First-principles data

Q: What does r²SCAN give for monoclinic La3Cu3As4 (C2/m)?
A: The volume of the unit cell is 445.8 Å³, the number of atoms in the cell is 20 and the volume per atom is 22.29 Å³.

Q: What does SevenNet-l3i5 (machine-learned potential) give for beta-copper(I) chloride?
A: The volume of the unit cell is 78.75 Å³ and the number of formula units Z is 2.

Task: estimate the r²SCAN result for HfZrO4 (P21/c).
Answer: volume of the unit cell 152.5 Å³ and number of atoms in the cell 12

Task: estimate the LDA result for thortveitite-type indium disilicate.
Answer: volume of the unit cell (22 atoms) 258.1 Å³